{"compound": "HfNF", "space_group": "P21/c, no. 14", "method": "r2SCAN", "computed minimum vertical gap between the valence and conduction bands [eV]": 3.37}
{"compound": "Tb3O2(SeO3)2Cl", "space_group": "Pnma", "method": "HSE06", "remark": "4f levels left out", "computed minimum vertical gap between the valence and conduction bands [eV]": 5.62}